Compound  Symmetry  Case  Functional  Remark  Result
KDyS2  R-3m  Ba on K's site, in the growth that favours it most  r2SCAN+rVV10 with HSE06 band edges  -  formation energy E_f of the defect with charge +1 for a Fermi level at the top of the valence band -2.60 eV; formation energy E_f of the defect with charge 0 for a Fermi level at the top of the valence band 0.55 eV
Al7BN8  Cm, no. 8  Si-for-Al substitution, 2a site (0.52, 0, 0.0), most favorable growth conditions for the defect  r2SCAN with HSE06 band edges  -  formation energy E_f of the defect with charge +1 for a Fermi level at the top of the valence band -3.19 eV
chalcopyrite Ga0.5Al0.5As  -  Al interstitial, defect formation energy minimized over growth conditions  r2SCAN with HSE06 band edges  further charges may be stable  formation energy E_f of the defect with charge +3 for a Fermi level at the top of the valence band 1.14 eV; formation energy E_f of the defect with charge +2 for a Fermi level at the top of the valence band 1.71 eV
2H-WSe2  -  Si interstitial defect, defect formation energy minimized over growth conditions  r2SCAN+rVV10 with HSE06 band edges  further charges may be stable  formation energy E_f of the defect with charge +2 for a Fermi level at the top of the valence band 2.91 eV; formation energy E_f of the defect with charge +1 for a Fermi level at the top of the valence band 3.72 eV; formation energy E_f of the defect with charge 0 for a Fermi level at the top of the valence band 4.38 eV; formation energy E_f of the defect with charge -1 for a Fermi level at the top of the valence band 5.15 eV; formation energy E_f of the defect with charge -2 for a Fermi level at the top of the valence band 6.01 eV
GaAlTe3  Cc, no. 9  Te-on-Ga antisite defect, defect formation energy minimized over growth conditions  r2SCAN+rVV10 with HSE06 band edges  -  formation energy E_f of the defect with charge +3 for a Fermi level at the top of the valence band 0.98 eV; formation energy E_f of the defect with charge +1 for a Fermi level at the top of the valence band 0.95 eV; formation energy E_f of the defect with charge 0 for a Fermi level at the top of the valence band 1.36 eV; formation energy E_f of the defect with charge -1 for a Fermi level at the top of the valence band 1.97 eV; formation energy E_f of the defect with charge -2 for a Fermi level at the top of the valence band 3.22 eV; formation energy E_f of the defect with charge -3 for a Fermi level at the top of the valence band 4.60 eV
ordered ZnSe0.5S0.5  P3m1, no. 156  S-on-Zn antisite defect, 1b site (1/3, 2/3, 0.48), under the growth conditions most favorable for the defect  r2SCAN with HSE06 band edges  further charges may be stable  formation energy E_f of the defect with charge 0 for a Fermi level at the top of the valence band 2.57 eV; formation energy E_f of the defect with charge -1 for a Fermi level at the top of the valence band 3.64 eV; formation energy E_f of the defect with charge -2 for a Fermi level at the top of the valence band 5.53 eV
CdSe  P63mc, no. 186  As-for-Se substitution, 2a site (0, 0, 0.19), most favorable growth conditions for the defect  r2SCAN+rVV10 with HSE06 band edges  further charges may be stable  formation energy E_f of the defect with charge +2 for a Fermi level at the top of the valence band 1.18 eV; formation energy E_f of the defect with charge +1 for a Fermi level at the top of the valence band 1.14 eV; formation energy E_f of the defect with charge 0 for a Fermi level at the top of the valence band 0.95 eV; formation energy E_f of the defect with charge -1 for a Fermi level at the top of the valence band 1.76 eV
Ag4CdSi2S7  Cc, no. 9  S-on-Si antisite defect, 4a site (0.14, 0.19, 0.72), most favorable growth conditions for the defect  r2SCAN with HSE06 band edges  further charges may be stable  formation energy E_f of the defect with charge +2 for a Fermi level at the top of the valence band 1.79 eV; formation energy E_f of the defect with charge +1 for a Fermi level at the top of the valence band 1.30 eV; formation energy E_f of the defect with charge 0 for a Fermi level at the top of the valence band 1.19 eV; formation energy E_f of the defect with charge -1 for a Fermi level at the top of the valence band 2.88 eV; formation energy E_f of the defect with charge -2 for a Fermi level at the top of the valence band 4.16 eV
Sc2In4O9  P-3c1, no. 165  Mg-for-In substitution, Wyckoff position 4d (1/3, 2/3, 0.31), most favorable growth conditions for the defect  r2SCAN with HSE06 band edges  -  formation energy E_f of the defect with charge +2 for a Fermi level at the top of the valence band 1.31 eV; formation energy E_f of the defect with charge -1 for a Fermi level at the top of the valence band 2.66 eV
Ca2Al2Sn2O9  Pbcn, no. 60  Sn-site vacancy, defect formation energy minimized over growth conditions  r2SCAN with HSE06 band edges  -  formation energy E_f of the defect with charge -2 for a Fermi level at the top of the valence band 12.27 eV; formation energy E_f of the defect with charge -3 for a Fermi level at the top of the valence band 14.59 eV; formation energy E_f of the defect with charge -4 for a Fermi level at the top of the valence band 18.34 eV
ordered Mg0.25Zn0.75Se  I-42m, no. 121  Se-on-Zn antisite defect, 2b site (0, 0, 0.5), under growth conditions most favorable to the defect  r2SCAN with HSE06 band edges  -  formation energy E_f of the defect with charge +2 for a Fermi level at the top of the valence band 0.73 eV; formation energy E_f of the defect with charge +1 for a Fermi level at the top of the valence band 1.04 eV; formation energy E_f of the defect with charge 0 for a Fermi level at the top of the valence band 1.77 eV; formation energy E_f of the defect with charge -1 for a Fermi level at the top of the valence band 3.63 eV; formation energy E_f of the defect with charge -2 for a Fermi level at the top of the valence band 5.62 eV
monoclinic HfO2  P21/c, no. 14  Ag interstitial defect, defect formation energy minimized over growth conditions  r2SCAN with HSE06 band edges  further charges may be stable  formation energy E_f of the defect with charge +3 for a Fermi level at the top of the valence band -1.12 eV; formation energy E_f of the defect with charge +1 for a Fermi level at the top of the valence band 1.67 eV; formation energy E_f of the defect with charge 0 for a Fermi level at the top of the valence band 6.46 eV; formation energy E_f of the defect with charge -1 for a Fermi level at the top of the valence band 10.93 eV